Computed values

Within vdW-DF3-opt2, MgGaCl3 (R-3) is found to have a magnetic moment per formula unit of 0.00 μB. Sr3Cu2WO9 (P-3m1) was studied in r²SCAN+U, where its magnetic moment per formula unit equals 0.00 μB. luzonite Cu3AsS4 was studied in r²SCAN+rVV10, where its net magnetic moment equals 0.00 μB/formula unit. Within HSE06+D3, ZrGeO3 (R-3, no. 148) is found to have a magnetic moment of 0.00 μB per formula unit. Pr2CuN3 (Immm, no. 71) was studied in HSE06 (remark: another spin order may be lower), where its magnetic moment equals 3.69 μB per formula unit. Within PBEsol, ZrNi4Sb (F-43m, no. 216) is found to have a net moment per formula unit of 0.95 μB. Cs2NaCrF6 (Fm-3m, no. 225) was studied in r²SCAN+SOC, where its net moment per formula unit equals 3.0 μB. Within PBEsol, Fe2Co3Al (C2/m, no. 12) (remark: another spin order may be lower) is found to have a magnetic moment of 9.33 μB per formula unit. Within HSE06, GdCo2Ge2 (I4/mmm, no. 139) is found to have a total magnetic moment of 0.00 μB/formula unit. Within r²SCAN+rVV10, C10H8CuN2O6PV (P-1, no. 2) is found to have a magnetic moment of 0.00 μB/formula unit. PtSe2Br6 (P-1) was studied in rev-vdW-DF2, where its total magnetization equals 0.00 μB per formula unit. MnNiS2 (R-3m) was studied in PBEsol, where its total magnetic moment equals 2.26 μB per formula unit. Ga2Te3 (I-4, no. 82) was studied in r²SCAN+rVV10, where its net magnetic moment equals 0.00 μB per formula unit. Mn3Sn (P63/mmc) was studied in PBEsol (remark: in its own antiferromagnetic order), where its total magnetic moment per formula unit equals 0.00 μB. Within r2SCAN, ThNiPN (P4/nmm, no. 129) is found to have a total magnetization of 0.00 μB per formula unit. Within PBE, ErPdGa (Pnma) (remark: 4f moments left out) is found to have a magnetic moment of 0.00 μB/formula unit. SrNi2F6 (P-31m, no. 162) was studied in LDA, where its magnetic moment equals 4.00 μB/formula unit. half-Heusler MnNiSb was studied in vdW-DF3-opt2, where its magnetic moment equals 4.00 μB per formula unit. Within PBEsol, Mn3SO8 (P2, no. 3) (remark: not the ground state) is found to have a magnetic moment of 9.20 μB per formula unit. Within HSE06, K4Mo2O7(O2) (P1, no. 1) is found to have a magnetic moment of 0.00 μB/formula unit. KNa2MnBr6 (P1, no. 1) was studied in r²SCAN+U+rVV10, where its total spin moment equals 4.0 μB/formula unit. LiMgLa2Co2Si4 (C222, no. 21) was studied in HSEsol (remark: another spin order may be lower), where its net magnetic moment per f.u. equals 3.26 μB. Within HSE06, FePd2O6 (P-31m, no. 162) (remark: other calculations of this phase find no net moment) is found to have a magnetic moment of 2.00 μB/formula unit. Within r2SCAN, HP1-SiS2 (P21/c) is found to have a magnetic moment per formula unit of 0.00 μB.